{"formula": "TaTeO5", "sg": "P1", "xc": "DFT (r2SCAN)", "largest electro-optic tensor element rij [pm/V]": 16.2, "maximum electro-optic figure of merit n³r [pm/V]": 218, "largest n³r divided by the dielectric constant along the field [pm/V]": 5.85}
{"formula": "Zr₂NiRuSb₂", "sg": "I-42d", "xc": "DFT (r2SCAN)", "largest electro-optic tensor element rij [pm/V]": 0.65, "maximum electro-optic figure of merit n³r [pm/V]": 47.4, "largest n³r divided by the dielectric constant along the field [pm/V]": 1.84}
{"formula": "MgCdS₂", "sg": "P3m1", "xc": "DFT (r2SCAN)", "largest electro-optic tensor element rij [pm/V]": 1.89, "maximum electro-optic figure of merit n³r [pm/V]": 18.0, "largest n³r divided by the dielectric constant along the field [pm/V]": 2.44}
{"formula": "BaSrCu₂S₂F₂", "sg": "P4mm", "xc": "DFT (r2SCAN)", "largest electro-optic tensor element rij [pm/V]": 1.72, "maximum electro-optic figure of merit n³r [pm/V]": 22.2, "largest n³r divided by the dielectric constant along the field [pm/V]": 1.92}
{"formula": "InS", "sg": "R3m", "xc": "r²SCAN and r²SCAN+rVV10", "largest electro-optic tensor element rij [pm/V]": 2.68, "maximum electro-optic figure of merit n³r [pm/V]": 43.9, "largest n³r divided by the dielectric constant along the field [pm/V]": 4.47}
{"formula": "La₂Cu₂O₂TeSe", "sg": "P4mm", "xc": "DFT (r2SCAN)", "largest electro-optic tensor element rij [pm/V]": 0.99, "maximum electro-optic figure of merit n³r [pm/V]": 19.3, "largest n³r divided by the dielectric constant along the field [pm/V]": 0.97}
{"formula": "kurgantaite (SrCaB₅O₉Cl·H₂O)", "xc": "DFT (r2SCAN)", "largest electro-optic tensor element rij [pm/V]": 5.30, "maximum electro-optic figure of merit n³r [pm/V]": 24.5, "largest n³r divided by the dielectric constant along the field [pm/V]": 1.80}
{"formula": "β-NaCaAlF₆", "xc": "DFT (r2SCAN)", "largest electro-optic tensor element rij [pm/V]": 1.19, "maximum electro-optic figure of merit n³r [pm/V]": 3.16, "largest n³r divided by the dielectric constant along the field [pm/V]": 0.57}
{"formula": "HoCuS₂", "sg": "Pnma", "xc": "DFT (r2SCAN)", "largest electro-optic tensor element rij [pm/V]": 0.00, "maximum electro-optic figure of merit n³r [pm/V]": 0.00, "largest n³r divided by the dielectric constant along the field [pm/V]": 0.00}
{"formula": "InAlS₃", "sg": "Cmc2₁", "xc": "r²SCAN and r²SCAN+rVV10", "largest electro-optic tensor element rij [pm/V]": 2.85, "maximum electro-optic figure of merit n³r [pm/V]": 29.5, "largest n³r divided by the dielectric constant along the field [pm/V]": 2.52}